Computed values

According to DFT (r2SCAN), Cs2Rb2Mg3CdP4 [Fmm2] has a mean separation ⟨d⟩ between cadmium and its 4 closest neighbors of 2.700 Å.